Simulation summary

crystal, space group, theory, d ln μ/d ln V of the magnetic moment μ, bulk modulus of elasticity [GPa]
La12Co6Ni, Im-3, r²SCAN, 2.57, 36.6
Ca6RhBi2 intermetallic, P-62m, r²SCAN+rVV10, 0.40, 39.2